Simulation summary

Task: estimate the PBEsol result for Pr2Pt2In (P4/mbm, #127).
Answer: density of states within about 0.2 eV of the Fermi level 3.251 states/eV per atom, spin polarisation near the Fermi level 81.86 % and largest spin moment on one atom 1.915 μB